compound  symmetry  functional  result
C8H8Cl2CuN4O8  C2/c  r2SCAN+rVV10  effective mass of electrons in the layer plane 30 m0; conduction-band density-of-states effective mass 16 m0; N_c at 300 K 1.6e+21 cm⁻³; E(next same-spin CB) − E(lowest CB) 0.77 eV; m_h* 9.2 m0; in-plane hole effective mass 6.1 m0
Tl4Sb2O5  Cm  r²SCAN  effective mass of electrons in the layer plane 0.62 m0; conduction-band density-of-states effective mass 0.81 m0; N_c at 300 K 1.8e+19 cm⁻³; ΔE to next CB 0.00 eV; m_h* 2.2 m0; in-plane hole effective mass 3.9 m0
PtO2(O2)  C2/m  r2SCAN+rVV10  effective mass of electrons in the layer plane 2.3 m0; conduction-band density-of-states effective mass 8.0 m0; N_c at 300 K 5.6e+20 cm⁻³; E(next same-spin CB) − E(lowest CB) 0.02 eV; m_h* 4.3 m0; in-plane hole effective mass 2.9 m0
BiSe2  C2/m  r2SCAN+rVV10  effective mass of electrons in the layer plane 0.31 m0; conduction-band density-of-states effective mass 0.35 m0; N_c at 300 K 5.3e+18 cm⁻³; ΔE to next CB 1.45 eV; m_h* 0.41 m0; in-plane hole effective mass 0.30 m0
Fe(OH)Br  C2/m  r2SCAN+U+rVV10  effective mass of electrons in the layer plane 5.6 m0; conduction-band density-of-states effective mass 8.1 m0; N_c at 300 K 5.8e+20 cm⁻³; E(next same-spin CB) − E(lowest CB) 0.00 eV; m_h* 15 m0; in-plane hole effective mass 17 m0
frolovite (Ca[B(OH)4]2)  -  r2SCAN+rVV10  effective mass of electrons in the layer plane 0.55 m0; conduction-band density-of-states effective mass 0.53 m0; N_c at 300 K 9.7e+18 cm⁻³; ΔE to next CB 1.43 eV; m_h* 12 m0; in-plane hole effective mass 14 m0
CuC3N7H4  P-1  r2SCAN+rVV10  effective mass of electrons in the layer plane 14 m0; conduction-band density-of-states effective mass 12 m0; N_c at 300 K 1e+21 cm⁻³; E(next same-spin CB) − E(lowest CB) 0.00 eV; m_h* 3.5 m0; in-plane hole effective mass 6.2 m0
MgScInSe3  Cmcm  r2SCAN+rVV10  effective mass of electrons in the layer plane 0.80 m0; conduction-band density-of-states effective mass 2.3 m0; N_c at 300 K 8.5e+19 cm⁻³; ΔE to next CB 0.00 eV; m_h* 1.1 m0; in-plane hole effective mass 0.95 m0
GaCrSe3  P21/m  r2SCAN+rVV10  effective mass of electrons in the layer plane 1.3 m0; conduction-band density-of-states effective mass 2.3 m0; N_c at 300 K 8.7e+19 cm⁻³; E(next same-spin CB) − E(lowest CB) 0.40 eV; m_h* 1.1 m0; in-plane hole effective mass 0.72 m0
CrVI4  P-1  r2SCAN+U+rVV10  effective mass of electrons in the layer plane 22 m0; conduction-band density-of-states effective mass 12 m0; N_c at 300 K 1e+21 cm⁻³; E(next same-spin CB) − E(lowest CB) 0.00 eV; m_h* 2.4 m0; in-plane hole effective mass 1.7 m0